Crystal, Space group, Functional, Remark, Result
Ag2PdY3, P4/mmm, r2SCAN, -, cell volume (Z = 1) 138.0 Å³
BeSeTe2Zn2, Imm2, PBEsol, -, cell volume 287.4 Å³; number of atoms in the cell 12
GaBAl4N6, Cm, PET-MAD-S 1.6 (machine-learned potential), -, cell volume (Z = 2) 235.3 Å³
AgBiSe4Sn, Imma, r2SCAN+rVV10, -, cell volume 773.6 Å³; number of formula units Z 4
C22H24S4, P-1, HSE06+D3(BJ), doubtful: the cell isn't fully relaxed, cell volume 989.0 Å³; number of formula units Z 2; volume per atom 9.890 Å³
FeGa2Hf3Zr3, P-62m, r2SCAN, -, cell volume (Z = 1) 176.5 Å³
AgHf, P4/nmm, "PET-OMATPES (a learned potential that was trained on r2SCAN), at its own relaxed structure and not DFT's", -, cell volume 77.12 Å³; number of atoms in the cell 4; volume per atom 19.28 Å³
Cu6FeZn3, P21/m, r2SCAN, -, cell volume (20 atoms) 242.2 Å³; volume per atom 12.11 Å³
AgCoCu6, Pmm2, HSE06, -, cell volume 103.5 Å³; number of formula units Z 1
Pb5SSe3Te, I4mm, PBEsol, -, cell volume 580.6 Å³; number of formula units Z 2
Bi15GdSSe16Te15, P1, r2SCAN+rVV10, -, cell volume (Z = 1) 1491 Å³; volume per atom 31.06 Å³
LaPtIn4Ga2, P4/mmm, PBEsol, -, cell volume (8 atoms) 178.6 Å³; volume per atom 22.32 Å³
CdO4Zn3, P3m1, PBE, -, cell volume 108.0 Å³; number of formula units Z 1; volume per atom 13.50 Å³
Mn3N, P6322, r2SCAN+rVV10, not the ground state, cell volume (Z = 2) 91.09 Å³; volume per atom 11.39 Å³
CaCrF4, P-1, r2SCAN+U, -, cell volume (12 atoms) 171.4 Å³
Cu2Sn3GeTe6, C2/m, r2SCAN, -, cell volume 638.7 Å³; number of formula units Z 2
Co6MoNb, P-6m2, LDA, doubtful, cell volume (Z = 1) 88.07 Å³
Au2Bi3Pd, P6322, r2SCAN, -, cell volume (Z = 2) 295.7 Å³; volume per atom 24.64 Å³
As17Ni6Tb6, I-43m, PBE, -, cell volume 1136 Å³; number of atoms in the cell 58
BHoIr2Os, P4/mmm, r2SCAN, -, cell volume (Z = 1) 73.05 Å³
PbFCl-type CaFI, -, vdW-DF-cx, -, cell volume (6 atoms) 141.6 Å³
As6Cd2Ge3Zn, C2, r2SCAN, -, cell volume 586.0 Å³; number of atoms in the cell 24; volume per atom 24.42 Å³
YAl2, Fd-3m, PBE, -, cell volume 487.6 Å³; number of formula units Z 8
Au2FeZr5, Cmcm, r2SCAN, -, cell volume (Z = 4) 643.2 Å³; volume per atom 20.10 Å³
Li2Zr2Rh2TlBi, I-42d, r2SCAN, -, cell volume 554.6 Å³; number of formula units Z 4; volume per atom 17.33 Å³
ordered Mg0.6Zn0.4O, R-3m, PBE, -, "cell volume (hexagonal axes, 30 atoms) 294.6 Å³"
ordered Hf0.5Zr0.5O2, P4/nmm, SevenNet-0 (machine-learned potential), -, cell volume (12 atoms) 133.6 Å³
NiW2, I4/mcm, PBEsol, -, cell volume 166.4 Å³; number of atoms in the cell 12
CsTe5Tl, Cmcm, r2SCAN+rVV10, -, cell volume (Z = 4) 1069 Å³
CuGa2Ir, P4/mmm, r2SCAN, -, cell volume (4 atoms) 54.24 Å³
rock-salt sodium bromide, Fm-3m, SevenNet-0 (machine-learned potential), -, cell volume (Z = 4) 219.5 Å³
C4Ta5, I4/m, r2SCAN, -, cell volume (Z = 2) 217.8 Å³